Computed values

MnCrF7 [C222_1] | r2SCAN+U+rVV10 | volume of the unit cell: 395.3 Å³ | number of atoms in the cell: 36 | volume per atom: 10.98 Å³
rutile TiO2 [P42/mnm] | AM05 | volume of the unit cell: 62.41 Å³ | number of atoms in the cell: 6 | volume per atom: 10.40 Å³
RbBiF4 [P21] | rev-vdW-DF2 | volume of the unit cell (12 atoms): 253.2 Å³
CdSn3O4 [P4mm] | rev-vdW-DF2 | volume of the unit cell: 144.3 Å³ | number of atoms in the cell: 8
LiBeN [R3m] | vdW-DF3-opt2 | volume of the unit cell (hexagonal axes): 72.99 Å³ | number of formula units Z: 3
Cs2SeBr6 [Fm-3m] | MACE-MPA-0+D3(BJ) (machine-learned potential) | volume of the unit cell: 1260 Å³ | number of formula units Z: 4
SiGe [C2/m] | r²SCAN | volume of the unit cell: 341.6 Å³ | number of formula units Z: 8
Mg3ZnS4 [P-43m] | r²SCAN | volume of the unit cell: 175.0 Å³ | number of formula units Z: 1
WMn2Pt9 [P4/mmm] | r²SCAN | volume of the unit cell (12 atoms): 181.4 Å³ | volume per atom: 15.12 Å³
ZrSiTe [P4/nmm] | PET-OMAD-S+D3(BJ) (machine-learned potential) | volume of the unit cell (6 atoms): 117.2 Å³ | volume per atom: 19.53 Å³
Y4B [P2_1/m] | r²SCAN | volume of the unit cell (Z = 8): 1107 Å³
tetragonal SrZrO3 [I4/mcm] | r²SCAN | volume of the unit cell (20 atoms): 279.2 Å³